DFT results

r²SCAN+U predicts that Ba2 Ni1 O6 Te1 [R-3m] has a net moment per formula unit of 0.00 μB. HSE gives Co1 Mn7 [Fm-3m] (remark: doubtful; another spin order may be lower) a total magnetic moment per formula unit of 31.42 μB. B3LYP gives Al8 Cu7 Na1 S32 Zn16 [I-42m] a total magnetic moment of 0.00 μB/formula unit. r²SCAN gives BaSrLa2CoTe2O12 [R3] (remark: another spin order may be lower) a magnetic moment of 3.00 μB per formula unit. HSE predicts that C2 Ca1 N2 S2 [C2/c] has a net moment per formula unit of 0.00 μB. r²SCAN gives Bi1 Ni2 V1 [Cmcm] a net moment per formula unit of 0.00 μB. BLYP predicts that Au4 Mn2 Pd3 [C2/m] (remark: not the ground state) has a total magnetic moment per formula unit of 8.67 μB. PBEsol+SOC gives Ga1 Ni1 U1 [P-62m] (remark: other calculations of this phase find no net moment) a net moment of 1.56 μB/formula unit. GGA-PBE predicts that Fe1 Ni1 Pt2 Si2 [R-3m] (remark: another spin order may be lower) has a net magnetic moment of 3.12 μB per formula unit. PBEsol+SOC predicts that Cr2 Fe1 Mo1 [R-3m] has a magnetic moment of 0.00 μB/formula unit. r²SCAN predicts that RbMn4O8 [C2/m] (remark: the magnetic order is undecided) has a total magnetic moment per formula unit of 0.00 μB. r²SCAN predicts that AgAl3 [Pmmn] has a total magnetic moment of 0.00 μB/formula unit. DFT-LDA predicts that In1 Pt1 U1 [P-62m] (remark: other calculations of this phase find no net moment) has a magnetic moment of 2.07 μB/formula unit. r²SCAN+U gives Cl3 Ni1 Rb1 [Pm-3m] a magnetic moment per formula unit of 0.00 μB. vdW-DF-C09 predicts that Fe3 Si1 [P63/mmc] has a total spin moment of 4.45 μB per formula unit. r²SCAN+rVV10 predicts that Cr2 S5 Y2 [Pnma] has a magnetic moment of 0.00 μB/formula unit. GGA-PBEsol predicts that Al1 Ga1 Ir4 Zn2 [P4/mmm] has a total magnetic moment of 0.00 μB per formula unit. rMS-RPBEl predicts that Al1 C2 Fe2 Ga1 La4 [I4/mmm] (remark: another spin order may be lower) has a total magnetic moment per formula unit of 1.50 μB. r²SCAN+U+rVV10 gives Fe1 O2 Zn1 [Fdd2] a magnetic moment of 0.00 μB per formula unit. r²SCAN predicts that Cr4 Fe1 Li1 S8 [F-43m] has a net magnetic moment of 7.0 μB/formula unit. r²SCAN predicts that Sc3 Se4 Zr1 [Pm-3m] has a magnetic moment of 0.00 μB/formula unit. r²SCAN+rVV10 predicts that Cu1 In1 Se2 [P-4m2] has a net magnetic moment of 0.00 μB/formula unit. GGA-PBEsol predicts that O1 Ti3 [Immm] has a magnetic moment of 0.00 μB/formula unit. rVV10 gives inverse Heusler Fe2CoGa a net magnetic moment of 5.10 μB per formula unit. r²SCAN gives Ca2RuO5 [Pna21] a magnetic moment per formula unit of 0.00 μB. optB86b-vdW predicts that hexagonal YAlO3 [P63/mmc] has a net moment per formula unit of 0.00 μB. r²SCAN gives Ni3InN [Pm-3m] a magnetic moment of 0.00 μB per formula unit. r²SCAN+rVV10 predicts that Ag1 Te2 Y1 [P-3m1] has a magnetic moment of 0.00 μB per formula unit. r²SCAN gives Co1 Mn1 Na2 O3 [P212121] a net magnetic moment of 0.00 μB/formula unit. HSE gives Li4 O12 Ti5 [C2/c] a total magnetic moment per formula unit of 0.00 μB. GGA-PBE predicts that Co2 Ni1 Pd1 [P21/m] (remark: another spin order may be lower) has a magnetic moment of 4.39 μB per formula unit. vdW-DF-cx predicts that Na1 O2 Tl1 [R-3m] has a net magnetic moment of 0.00 μB/formula unit.